(10-10)-oriented Pb2SrTe3 surface (No. 164), slab thickness = 11.9 Å
functional: LDA
surface electron affinity: 4.24 eV

ordered Hf0.25Ti0.75O2 (No. 2), aluminum substitutional on titanium, 2i, frac. coords. 0.23 0.79 0.52, growth conditions minimizing the defect's E_form
functional: r2SCAN with HSE06 band edges
formation energy with Fermi level at valence band top (charge +1): 0.86 eV
formation energy with Fermi level at valence band top (charge -1): 2.53 eV

10H-ZnS
functional: r2SCAN
lowest optical phonon at the zone centre (negative if imaginary): 27.90 cm⁻¹
mean electronic relative permittivity: 5.422
long-wavelength refractive index (mean over directions): 2.329
birefringence (extraordinary less ordinary index): 0.004
measured: ZnS (phase not stated): electronic permittivity 5.07 (300 K), refractive index 2.356 (Ag-activated); ZnS (wurtzite, P63mc): size of the birefringence 0.004 (single crystal, at 1400 nm)

Y2PdAu (P21/m)
functional: r2SCAN
width of hyperbolic range: 0.00 eV
mean interband ε2 from 800 to 2500 nm: 37